PET-MAD-S 1.6 (machine-learned potential) predicts that AuPdSc in I4mm, #107 has an ω_max(Γ) of the simulation cell of 239.0 1/cm. MACE-MPA-0 (machine-learned potential) predicts that MgSnPbAs2 in Cm has an ω_max(Γ) of the simulation cell of 176.9 1/cm and a ΔE_mix vs. R-3m MgSn₂As₂ and R-3m MgPb₂As₂ of 2.277 meV atom⁻¹. r²SCAN+D3(BJ) predicts that NaAlP2SeS5 in P1 has an ω_max(Γ) of the simulation cell of 563.2 1/cm and a ΔE_mix vs. C2 NaAlP₂Se₆ and C2 NaAlP₂S₆ of 3.691 meV atom⁻¹. DFT (PBEsol) predicts that InPu₂Ge in P4/mmm, #123 (remark: not the ground state) has an ω_max(Γ) of the simulation cell of 156.7 1/cm and a maximum site-projected spin moment of 5.170 μB. SevenNet-l3i5 (machine-learned potential) gives HfBaSb₂ in C2/m, #12 an ω_max(Γ) of the simulation cell of 124.7 1/cm. r2SCAN meta-GGA gives thorium nitride chloride in R-3m, #166 an ω_max(Γ) of the simulation cell of 601.4 1/cm. PET-OMat-S (machine-learned potential) predicts that NiGaGe in P4/nmm has an ω_max(Γ) of the simulation cell of 262.2 1/cm. MACE-MPA-0 (machine-learned potential) gives Ga₂AlCuLa in Fmm2, #42 an ω_max(Γ) of the simulation cell of 288.9 1/cm and a ΔE_mix vs. I4mm LaCuGa₃ and I4mm LaCuAl₃ of 23.62 meV atom⁻¹. r2SCAN meta-GGA predicts that Mg₂Ba₂TeSe₃ in Pm, #6 has an ω_max(Γ) of the simulation cell of 250.6 1/cm and a ΔE_mix vs. R3m BaMgTe₂ and R3m BaMgSe₂ of 9.704 meV atom⁻¹. r2SCAN meta-GGA predicts that zincblende germanium carbide has an ω_max(Γ) of the simulation cell of 762.4 1/cm and a mixing energy relative to Ge and C in the Fd-3m structure of 312.0 meV atom⁻¹.